First-principles data

r2SCAN+D3(BJ) gives CIN (space group P4/nmm) a hole effective mass (harmonic mean over directions) of 1.614 mₑ.

optB88-vdW gives Zn3SbI3 (space group No. 6) a hole effective mass (harmonic mean over directions) of 0.235 mₑ.